Computed values

r²SCAN gives Mn2Co2RhPtAl2 (P-4m2) a number of electrons in occupied 3d states per Mn atom of 5.6, an occupied Mn 3d band center relative to the Fermi level of -2.33 eV, a number of electrons in occupied 3d states per Co atom of 7.9, an occupied Co 3d band center relative to the Fermi level of -1.63 eV, a number of electrons in occupied 4d states per Rh atom of 8.5 and an occupied Rh 4d band center relative to the Fermi level of -2.91 eV.
r²SCAN gives Ba2AgZn3In4 (P-4m2) a number of electrons in occupied 5s states per In atom of 1.5, an occupied In 5s band center relative to the Fermi level of -5.33 eV, a number of electrons in occupied 5p states per In atom of 2.9 and an occupied In 5p band center relative to the Fermi level of -2.11 eV.
r²SCAN predicts that M-YbTaO4 has a number of electrons in occupied 2p states per O atom of 4.9 and a centre of gravity of the occupied O 2p states with respect to the top of the valence band of -2.61 eV.
r²SCAN predicts that NiIrCuGa (F-43m) has a number of electrons in occupied 3d states per Ni atom of 8.9, an occupied Ni 3d band center relative to the Fermi level of -1.60 eV, a number of electrons in occupied 5d states per Ir atom of 8.2, an occupied Ir 5d band center relative to the Fermi level of -2.87 eV, a number of electrons in occupied 3d states per Cu atom of 9.7 and an occupied Cu 3d band center relative to the Fermi level of -2.78 eV.
r²SCAN predicts that CaLa2Ag2 (P4/mbm) has a number of electrons in occupied 5d states per La atom of 2.4, an occupied La 5d band center relative to the Fermi level of -1.35 eV, a number of electrons in occupied 4f states per La atom of 0.1, an occupied La 4f band center relative to the Fermi level of -1.44 eV, a number of electrons in occupied 4d states per Ag atom of 9.7 and an occupied Ag 4d band center relative to the Fermi level of -5.19 eV.
r²SCAN+rVV10 gives AgHg2PaI6 (P-3m1) a number of electrons in occupied 4d states per Ag atom of 9.9, a centre of gravity of the occupied Ag 4d states with respect to the top of the valence band of -3.15 eV, a number of electrons in occupied 5d states per Hg atom of 10, a centre of gravity of the occupied Hg 5d states with respect to the top of the valence band of -4.14 eV, a number of electrons in occupied 6d states per Pa atom of 2.9 and a number of electrons in occupied 5f states per Pa atom of 1.8.
r²SCAN gives Mg2Pd9Bi (P4/mmm) a number of electrons in occupied 4d states per Pd atom of 9.4, an occupied Pd 4d band center relative to the Fermi level of -2.54 eV, a number of electrons in occupied 6s states per Bi atom of 1.8, an occupied Bi 6s band center relative to the Fermi level of -11.00 eV, a number of electrons in occupied 6p states per Bi atom of 2.9 and an occupied Bi 6p band center relative to the Fermi level of -4.54 eV.
r²SCAN+rVV10 predicts that Ba6PtSb2N (P21/c) has a number of electrons in occupied 5p states per Ba atom of 6.0, an occupied Ba 5p band center relative to the Fermi level of -14.38 eV, a number of electrons in occupied 5d states per Pt atom of 9.5, an occupied Pt 5d band center relative to the Fermi level of -3.28 eV, a number of electrons in occupied 5s states per Sb atom of 1.8 and an occupied Sb 5s band center relative to the Fermi level of -9.04 eV.
r²SCAN+rVV10 predicts that C13H22B2N2Zn (P-1) has a number of electrons in occupied 2p states per B atom of 2.9, a centre of gravity of the occupied B 2p states with respect to the top of the valence band of -0.88 eV, a number of electrons in occupied 2p states per C atom of 2.9 and a centre of gravity of the occupied C 2p states with respect to the top of the valence band of -3.95 eV.
r²SCAN predicts that YPd4Au3O12 (Im-3) has a number of electrons in occupied 2p states per O atom of 4.9 and an occupied O 2p band center relative to the Fermi level of -4.71 eV.
r²SCAN predicts that La2PdZn3Ga4 (P-4m2) has a number of electrons in occupied 5d states per La atom of 2.3, an occupied La 5d band center relative to the Fermi level of -2.21 eV, a number of electrons in occupied 4f states per La atom of 0.2, an occupied La 4f band center relative to the Fermi level of -1.61 eV, a number of electrons in occupied 4d states per Pd atom of 9.3 and an occupied Pd 4d band center relative to the Fermi level of -3.16 eV.
r²SCAN predicts that Sc2MnSnC (P4/mmm) has a number of electrons in occupied 5p states per Sn atom of 3.4, an occupied Sn 5p band center relative to the Fermi level of -2.75 eV, a number of electrons in occupied 2p states per C atom of 3.6 and an occupied C 2p band center relative to the Fermi level of -3.24 eV.